First-principles data

DFT-PBEsol run on PtZrGeSi in Pmn2₁ finished: wavenumber of the lowest-lying optical phonon at the Brillouin zone centre (negative if imaginary) = 55.17 cm-1
BLYP+D3(BJ) run on zinc silicon nitride (ZnSiN₂) in R3m finished: wavenumber of the lowest-lying optical phonon at the Brillouin zone centre (negative if imaginary) = 171.7 cm-1
DFT-PBEsol run on NiLaCa in Cmcm finished: wavenumber of the lowest-lying optical phonon at the Brillouin zone centre (negative if imaginary) = 51.75 cm-1
SevenNet-0 (machine-learned potential) run on Li2CdGeS3Se in Cm finished: wavenumber of the lowest-lying optical phonon at the Brillouin zone centre (negative if imaginary) = 62.27 cm-1
DFT-PBEsol run on LiCaScF6 in P3 finished: wavenumber of the lowest-lying optical phonon at the Brillouin zone centre (negative if imaginary) = 136.9 cm-1, average electronic part of the relative permittivity = 2.653, directionally averaged long-wavelength refractive index = 1.629, linear birefringence (e-ray index minus o-ray index) = 0.028
DFT-PBEsol run on Al₂ZnGeN₄ in I4̄2m finished: wavenumber of the lowest-lying optical phonon at the Brillouin zone centre (negative if imaginary) = 187.8 cm-1, κl,avg (300 K) = 74.82 W m⁻¹ K⁻¹, κph(300 K) perpendicular to the c axis = 78.58 W m⁻¹ K⁻¹, average κL at 300 K (isotopically pure) = 82.27 W m⁻¹ K⁻¹
DFT-PBEsol run on Al₃Co in P4/mmm finished: wavenumber of the lowest-lying optical phonon at the Brillouin zone centre (negative if imaginary) = 99.43 cm-1
optB86b-vdW run on SnOs₂Zr in Fm3̄m finished: wavenumber of the lowest-lying optical phonon at the Brillouin zone centre (negative if imaginary) = 151.4 cm-1
DFT-PBEsol run on HfZnN₂ in R3̄m finished: wavenumber of the lowest-lying optical phonon at the Brillouin zone centre (negative if imaginary) = 91.08 cm-1, average electronic part of the relative permittivity = 7.936, directionally averaged long-wavelength refractive index = 2.817
DFT (r2SCAN) run on BiCa₄Te₂Br in I4/mmm finished: wavenumber of the lowest-lying optical phonon at the Brillouin zone centre (negative if imaginary) = 53.10 cm-1
PET-OMAD-S (machine-learned potential) run on InAlCd₄Sr₂Si₂ in C2, P = 1.5 GPa finished: wavenumber of the lowest-lying optical phonon at the Brillouin zone centre (negative if imaginary) = 51.15 cm-1
DFT-PBEsol run on Zn₃Mg₃SiO₈ in C2/m finished: wavenumber of the lowest-lying optical phonon at the Brillouin zone centre (negative if imaginary) = 90.43 cm-1, average electronic part of the relative permittivity = 3.780, directionally averaged long-wavelength refractive index = 1.944
vdW-DF2 run on InRuZr₂ in P4/mmm, P = 16 GPa finished: wavenumber of the lowest-lying optical phonon at the Brillouin zone centre (negative if imaginary) = 102.5 cm-1
DFT-PBEsol run on GeSiC2 in R3m, at 20 GPa finished: wavenumber of the lowest-lying optical phonon at the Brillouin zone centre (negative if imaginary) = 144.8 cm-1
DFT-PBEsol run on δ-Al₃Pd₂ in P3̄m1, +2% equibiaxial strain in (112̄0) finished: wavenumber of the lowest-lying optical phonon at the Brillouin zone centre (negative if imaginary) = 133.8 cm-1
PET-OMat-S (machine-learned potential) run on Ge₂Si₇C in R3m finished: wavenumber of the lowest-lying optical phonon at the Brillouin zone centre (negative if imaginary) = 63.34 cm-1
DFT-PBEsol run on CaV2PdO8 in P-3, on the lattice of BaV2PdO8 finished: wavenumber of the lowest-lying optical phonon at the Brillouin zone centre (negative if imaginary) = -117.8 cm-1, average electronic part of the relative permittivity = 5.770, directionally averaged long-wavelength refractive index = 2.402, linear birefringence (e-ray index minus o-ray index) = -0.257
DFT (r2SCAN) run on Al₂PSb in Pmc2₁, +2.4% [001] uniaxial strain, lateral dimensions fixed finished: wavenumber of the lowest-lying optical phonon at the Brillouin zone centre (negative if imaginary) = 60.79 cm-1
MACE-MPA-0 (machine-learned potential) run on ZnPdPtSr in R3m finished: wavenumber of the lowest-lying optical phonon at the Brillouin zone centre (negative if imaginary) = 68.36 cm-1
DFT (r2SCAN) run on ZnSiSe₃ in R3̄ finished: wavenumber of the lowest-lying optical phonon at the Brillouin zone centre (negative if imaginary) = 67.58 cm-1, average electronic part of the relative permittivity = 8.106, directionally averaged long-wavelength refractive index = 2.847
PET-OMAD-S (machine-learned potential) run on ZnLiRbF₆ in P312, -0.75% strain applied along the [0001] axis finished: wavenumber of the lowest-lying optical phonon at the Brillouin zone centre (negative if imaginary) = 66.28 cm-1
PET-OMat-S (machine-learned potential) run on TlBiSe2 in R3m finished: wavenumber of the lowest-lying optical phonon at the Brillouin zone centre (negative if imaginary) = 35.24 cm-1
DFT (r2SCAN) run on Ga5P2As3 in C2 finished: wavenumber of the lowest-lying optical phonon at the Brillouin zone centre (negative if imaginary) = 100.9 cm-1
B3LYP run on FeRbF₆ in R3̄m finished: wavenumber of the lowest-lying optical phonon at the Brillouin zone centre (negative if imaginary) = 13.35 cm-1